{"formula": "LiGaTiO4", "sg": "Imma", "xc": "r2SCANh, of the electrons alone, at long wavelengths", "birefringence": 0.196, "refractive index": 2.072}
{"formula": "KBr(100) [Fm-3m] on top of LiF(100) [Fm-3m]", "xc": "r2SCAN+rVV10", "work of separation [J/m²]": 0.226, "shortest distance across [Å]": 2.81, "interface dipole [eV]": 0.247}
{"formula": "Cu2 Ni1 Te4 Zn1", "sg": "I-42m", "case": "Cr_{Cu}, 1 in 8", "xc": "DFT-r2SCAN", "remark": "doubtful: the cells may be in different spin or electronic states, so their differences needn't come from the stated change", "density of states within about 0.4 eV of the Fermi level [states/eV per atom]": 0.648, "net spin moment of the cell [μB]": 1.847}
{"formula": "Be2 Pd3 Ti1", "sg": "P4/mmm", "xc": "DFT-r2SCAN", "interband ε2 (0.5 eV)": 45, "interband ε2 (0.75 eV)": 35, "interband ε2 (1 eV)": 37, "interband ε2 (1.25 eV)": 33, "interband ε2 (1.5 eV)": 29, "interband ε2 (2 eV)": 18}
{"formula": "GaAs/AlP0.875As0.125, coherently strained to (001)-oriented GaAs", "xc": "HSE06 with spin–orbit coupling", "electron barrier from the first layer into the second [eV]": -0.293, "hole barrier from the first layer into the second [eV]": 0.853, "calculated first layer's gap [eV]": 1.304, "calculated second layer's gap [eV]": 1.864}
{"formula": "Ni2 Sb3", "sg": "R-3c", "xc": "DFT-r2SCAN", "elastic constant (C11) [GPa]": 168, "elastic constant (C12) [GPa]": 78.6, "elastic constant (C13) [GPa]": 69.0, "elastic constant (C33) [GPa]": 138, "elastic constant (C44) [GPa]": 37.2, "elastic constant (C14) [GPa]": 6.3}
{"formula": "CuCr(PO4)2", "sg": "P21/m", "xc": "r2SCAN+U", "volume [Å³ per atom]": 11.1}
{"formula": "Fe3 Ga1 Si2 Ti3", "sg": "P-62m", "xc": "DFT-r2SCAN", "energy of formation [eV per atom]": -0.52}